We ran r2SCAN+rVV10 on C₆H₈CdN₁₀O₄ (C2/c, no. 15) and found that its m_dh* is 16 m_e, its effective density of states in the valence band at room temperature is 1.5e+21 per cm³ and its energy offset between the first and second valence bands is 0.00 eV. When the CH/PtSeS vdW heterojunction is calculated with r2SCAN+rVV10 with HSE06 band edges, the conduction-band edge of the top layer above that of the bottom layer is 3.49 eV. When Fe3O4 (Cmcm) (double counting: fixed, bands: pbesol, kelvin: 600) is calculated with PBEsol+DMFT at 600 K with a fixed double counting, the magnetic-ion share of the DMFT DOS at the gap edge where that share is smaller (0 if gapless or if a wide band sets the gap) is 0.00 %. We ran r2SCAN with HSE06 band edges on Al on Ge's site in orthorhombic MgGeN2 (Pna21) (remark: further charges may be stable) and found that its (−/0) CTL above the VBM is 0.93 eV and its (−/0) CTL below the CBM is 3.21 eV. We ran r2SCAN+rVV10 on Rb3TaPo2S2 (Fmm2) and found that its mean atomic volume is 39.0 Å3/atom. We ran r2SCAN with HSE06 band edges on a film of Nb₃Ni on a-ZrO₂ (remark: a learned potential made the glass; doubtful) and found that its p-type barrier height is 3.87 eV. We ran LAK on Ag₂MnSeO₆ (R3, no. 146) (remark: doubtful: it includes the strain energy of another functional's geometry) and found that its ΔE_f is -1.01 eV atom⁻¹. When LuTa₃O₉ (P2₁/m, no. 11) is calculated with DFT-r2SCAN, the elastic stiffness constant C44 is 58.7 GPa, the elastic stiffness constant C55 is 128 GPa, the elastic stiffness constant C66 is 65.8 GPa, the elastic stiffness constant C15 is -0.4 GPa, the elastic stiffness constant C25 is 14.5 GPa and the elastic stiffness constant C35 is -5.0 GPa. When CsCl-type GdAl (Pm3̄m, no. 221) is calculated with DFT-r2SCAN (remark: metallic, and in good metals electrons carry most of the heat), the bulk-to-shear modulus ratio is 1.79, the longitudinal sound velocity is 4.14 km/s, the shear sound velocity is 2.34 km/s, the mean acoustic wave velocity is 2.61 km/s, the Debye temperature θ_D is 269 K and the glass limit of κ_lat is 0.59 W/m·K. We ran DFT-r2SCAN on VAgSb (P4/nmm) and found that its nearest-neighbour V–V distance is 2.61 Å, its distance between the nearest vanadium and antimony atoms is 2.81 Å and its distance between the nearest silver and antimony atoms is 2.82 Å. When Mg₁₄ZnNiO₁₆ (P4/mmm, no. 123) (at T = 300 K) is calculated with r2SCAN+U, the cubic anharmonicity of the forces at classical thermal amplitudes as a percentage of the harmonic term is 13 and the percentage share of four-phonon interactions in the scattering of heat-conducting phonons is 5. We ran DFT-r2SCAN on Zr₈In₂C₃N₃ (P3̄m1, no. 164) and found that its Zr 4d contribution to N(E_F) in states per eV per Zr atom is 0.40, its In 5s contribution to N(E_F) in states per eV per In atom is 0.021, its In 5p contribution to N(E_F) in states per eV per In atom is 0.15, its C 2p contribution to N(E_F) in states per eV per C atom is 0.036 and its N 2p contribution to N(E_F) in states per eV per N atom is 0.055. We ran r2SCAN+rVV10 on R-3m MgCN2(11-20) on P-1 Mg2V2O7(001) and found that its W_sep is 0.936 J/m2, its minimum interfacial distance is 2.03 Å and its interfacial dipole is 0.545 eV. When ordered CdS₀.₇₅Se₀.₂₅ (R3m, no. 160) is calculated with DFT-HSE06, the calculated E_g^dir is 1.687 eV. We ran r2SCAN+rVV10 on InPS₄ (P2₁/c, no. 14) and found that its ΔE_f is -0.47 eV atom⁻¹. When Ca₃Zr₂NbN₆ (C2/m, no. 12) is calculated with DFT-r2SCAN, the volume-normalized absorption cross section of a small nanosphere in water (400–700 nm) is 5.4 μm²/μm³ and the volume-normalized absorption cross section of a small nanosphere in water (700–1350 nm) is 17 μm²/μm³. When electrons as charge carriers in cesium metaphosphate (Pnma, no. 62) is calculated with r2SCAN with spin–orbit coupling, the thermopower at 600 K for a doping level of 1e+18 cm⁻³ is -490 uV/K, the thermopower at 600 K for a doping level of 1e+19 cm⁻³ is -294 uV/K and the thermopower at 600 K for a doping level of 1e+20 cm⁻³ is -122 uV/K. When the (10-14) surface of KLaTeSe (R3m) is calculated with r2SCAN+rVV10, the E_surf is 0.42 J/m2. We ran DFT-r2SCAN on MnCu₄ (I4/m, no. 87) and found that its zz component of the Mn electric-field-gradient tensor in its principal axis system is -0.58 ×10²¹ V/m², its η_Q(Mn) is 0.00, its abs(C_Q) for Mn is 4.63 MHz, its highest Mn NQR frequency is 1.39 MHz, its zz component of the Cu electric-field-gradient tensor in its principal axis system is -0.73 ×10²¹ V/m² and its η_Q(Cu) is 0.44. When C₅H₃CuN₅O₂ (C2/c, no. 15) is calculated with r2SCAN+rVV10, the electron mass parallel to the a-axis is 15 m_e. We ran r2SCAN+rVV10 on CsYbCoS₃ (Cmcm, no. 63) and found that its distance between the nearest cobalt and sulfur atoms is 2.25 Å, its distance between the nearest ytterbium and sulfur atoms is 2.69 Å and its distance between the nearest cesium and sulfur atoms is 3.49 Å. When Sc₅Sn₂As (I4/mcm, no. 140) is calculated with DFT-r2SCAN, the Sc 3d contribution to N(E_F) in states per eV per Sc atom is 1.07, the Sn 5s contribution to N(E_F) in states per eV per Sn atom is 0.009, the Sn 5p contribution to N(E_F) in states per eV per Sn atom is 0.20, the As 4s contribution to N(E_F) in states per eV per As atom is 0.005 and the As 4p contribution to N(E_F) in states per eV per As atom is 0.057. We ran r2SCAN with HSE06 band edges on a Gd dopant on a Bi site (GdBi) in Bi₂TeO₆ (P2₁/c, no. 14) and found that its free-to-bound emission linewidth at room temperature (electron capture in charge state +1) is 0.64 eV. We ran DFT-r2SCAN on tetragonal potassium borohydride and found that its G-modulus is 10.1 GPa, its Young's modulus E is 25.1 GPa, its Poisson's ratio (μ) is 0.25, its density is 1.25 g/cm3, its modulus of hydrostatic compression is 16.5 GPa and its A^U is 1.1. Experiment gives KBH4 (Fm-3m) a density of 1.18 g/cm³. When Hf₃Ti₂In (Cmmm, no. 65) is calculated with MACE-MPA-0 (machine-learned potential) (remark: without LO-TO splitting), the highest phonon wavenumber at q = 0 (without LO–TO splitting) is 180 cm⁻¹. We ran DFT-r2SCAN on a dilute As solute in Cr5Si3 (I4/mcm) (remark: it replaces Si; with a chemical potential of -0.35 eV for the replaced atom) and found that its enthalpy of solution from the pure element is 0.13 eV. When monoclinic neodymium phosphate is calculated with vdW-DF3-opt2 (remark: 4f levels left out), the calculated band gap is 5.76 eV. We ran DFT-r2SCAN on Sc₄GaSnC₂ (P6̄m2, no. 187) and found that its number of electrons in occupied 3d states per Sc atom is 1.7, its number of electrons in occupied 4s states per Ga atom is 1.4, its centre of gravity of the occupied Ga 4s states with respect to the Fermi energy is -5.36 eV, its number of electrons in occupied 4p states per Ga atom is 2.3, its centre of gravity of the occupied Ga 4p states with respect to the Fermi energy is -1.46 eV and its number of electrons in occupied 5s states per Sn atom is 1.5. When Ti₃W₂MoB₄ (Amm2, no. 38) is calculated with DFT-r2SCAN, the elastic stiffness constant C44 is 224 GPa, the elastic stiffness constant C55 is 215 GPa and the elastic stiffness constant C66 is 224 GPa. We ran DFT (LDA) on CaBiO₂I (I4mm, no. 107) and found that its calculated E_g^dir is 2.105 eV. We ran r2SCAN+U on MgMnSi₂O₆ (C2/c, no. 15) and found that its magnetic moment per atom is 0.00 μB per atom. When wurtz-stannite Li₂CdGeO₄ is calculated with DFT-r2SCAN, the average electron effective mass is 0.38 m_e.